With r²SCAN+U, we obtain for TiTaO4 [Cmm2, #35] a Curie Weiss temperature of 32 K. Calculations on Ba2CrTaO6 [Fm-3m, #225] with r²SCAN+U yield a Curie Weiss temperature of -112 K. Calculations on Ag(PF6)2 [P-1, #2] with r²SCAN+rVV10 yield a Curie Weiss temperature of 6.2 K. With r²SCAN+U, we obtain for SrV4O9 [P4/n, #85] a Curie Weiss temperature of -3.2 K. With r2SCAN meta-GGA, we obtain for Sc10Ga3Sb3 [P-62m, #189] a Curie Weiss temperature of 20 K. Calculations on CaW(PO4)2 [C2/m, #12] with r²SCAN+U yield a Curie Weiss temperature of -37 K. With r2SCAN meta-GGA, we obtain for V2WPd [Cmmm, #65] (remark: The state that began with all its spins parallel has lost its moments, and lies 7.4 meV per spin above this order in r2SCAN, which is far less than parallel spins do in the model. So its spins don't follow the model, and none of these values can be relied on) a Curie Weiss temperature of -861 K. With r2SCAN meta-GGA, we obtain for V2CrGa [P42/mmc] (remark: The state that began with all its spins parallel has moments of quite other sizes and reversed spins on V, and lies 84 meV per spin above this order in r2SCAN, which is far less than spins in those directions do in the model. So its spins don't follow the model, and none of these values can be relied on) a Curie Weiss temperature of -2850 K. With r2SCAN meta-GGA, we obtain for TaFeCoZn [F-43m, #216] a Curie Weiss temperature of -516 K. With r2SCAN meta-GGA, we obtain for Ti6Ga2N [I4/mmm, #139] (remark: With all its spins parallel, the crystal lies 6.5 meV per spin above this order in r2SCAN, which is far more than in the model. So its spins don't follow the model, and none of these values can be relied on) a Curie Weiss temperature of 323 K. Calculations on CoFeN2 [R3m, #160] with r2SCAN meta-GGA yield a Curie Weiss temperature of -2840 K. With r2SCAN meta-GGA, we obtain for VMnIrGa [I-4m2, #119] a Curie Weiss temperature of -1860 K.